According to r2SCAN-L, LuCoIrGe2 [I-4m2] has a volume of the conventional unit cell of 164.3 Å³, a number of atoms in the cell of 10 and a volume per atom of 16.43 Å³.

According to r2SCAN, NaSbF6 (sodium hexafluoroantimonate) [R-3] has a volume of the conventional unit cell (hexagonal axes) of 364.3 Å³, a number of formula units Z of 3 and a volume per atom of 15.18 Å³.

At the MACE-MPA-0 (machine-learned potential) level, Ti6CoPt [I4/mmm] shows a cell volume of 253.6 Å³, a number of atoms in the cell of 16 and a volume per atom of 15.85 Å³.

At the r2SCAN level, TiCu4In [F-43m] shows a cell volume (Z = 4) of 331.9 Å³ and a volume per atom of 13.83 Å³.

According to PBEsol, V2Ru [P-3m1] has a unit cell volume (Z = 2) of 77.76 Å³ and a volume per atom of 12.96 Å³.

According to HSE06, Ba4Sb2O [I4mm] has a unit cell volume (Z = 2) of 511.3 Å³ and a volume per atom of 36.52 Å³.

At the vdW-DF2 level, Gd(NO3)(OH)2 [P21] shows a unit cell volume of 194.4 Å³, a number of formula units Z of 2 and a volume per atom of 10.80 Å³.

According to MEAM (force field), fcc aluminum has a cell volume V (4 atoms) of 66.17 Å³ and a volume per atom of 16.54 Å³.

At the r2SCAN level, Ti15Sn4TcO40 [P-1] shows a volume of the conventional unit cell of 648.6 Å³ and a number of formula units Z of 1.

At the PET-OMAD-S (machine-learned potential) level, full-Heusler ZrNi2Sn shows a volume of the conventional unit cell of 241.4 Å³ and a number of atoms in the cell of 16.

According to r2SCAN, V2Fe3Ni3 [Pmmm] has a volume of the conventional unit cell of 91.60 Å³, a number of formula units Z of 1 and a volume per atom of 11.45 Å³.

At the PET-OMat-S (machine-learned potential) level, Pt4Ni2CuAgAl8 [Imm2] shows a volume of the conventional unit cell of 450.8 Å³ and a number of formula units Z of 2.

At the r2SCAN level, K4FeTe3 [P213] shows a cell volume V of 1242 Å³ and a number of atoms in the cell of 32.

At the HSE06 level, MgZn3SeTe3 [Cm] shows a unit cell volume (16 atoms) of 457.1 Å³.

At the r2SCAN+rVV10 level, MnGaSb2O6 [P1] shows a cell volume V (Z = 1) of 147.3 Å³.

At the PBEsol+D3(BJ) level, CaF2 (calcium fluoride) [Fm-3m] shows a conventional cell volume of 156.9 Å³, a number of atoms in the cell of 12 and a volume per atom of 13.08 Å³.